Compound  Space group  Method  C_abs/V of a small sphere in water (400–700 nm) [μm²/μm³]  C_abs/V of a small sphere in water (700–1350 nm) [μm²/μm³]
Zn2MgY3  P4/mmm  r²SCAN  19  5.9
Au6SrGe2  P4/mmm  r²SCAN  17  5.4
ordered ZrAs0.5P0.5  P63/mmc  r²SCAN  15  5.8
Zn2Pt2ScLa  P-3m1  r²SCAN  20  5.7
TiCu3Te2Se2  Cmm2  r²SCAN  9.8  7.8
NiCaBa  P21/m  r2SCAN+rVV10  29  8.1
SnPd2Sr  R-3m  r²SCAN  37  3.8
Mo2Rh5Pt5  C2/m  r²SCAN  6.5  1.9
LaB2C  R-3m  r²SCAN  16  8.3
AlGaSc4N2  P-6m2  r²SCAN  22  7.2
UOs3  Pm-3m  r²SCAN  6.3  4.1
Pd4SrGe  C2/m  r²SCAN  22  5.9
Ag5CuLa6  Cmmm  r²SCAN  27  7.6
Al2Zn4Ba3  C2/m  r²SCAN  20  5.9
Sn3GaZr5  P63/mcm  r²SCAN  14  5.3
SnV2Nb  P4/mmm  r²SCAN  10  3.0
Ni2TiSc2  P4/mbm  r²SCAN  14  5.3
Al3Zn4AgSr2  P-4m2  r²SCAN  21  5.0
LaRh3Sb  Imma  r²SCAN  16  4.6
Rh3Mo2V  Cmmm  r²SCAN  7.2  3.1
ZnPtSi  Pnma  r²SCAN  17  4.4
TaFeRhGa  F-43m  r²SCAN  8.4  4.4
ordered HgSe0.5S0.5  I-42d  r2SCAN+rVV10  11  3.3
Ga2InNi3  P6/mmm  r²SCAN  23  3.5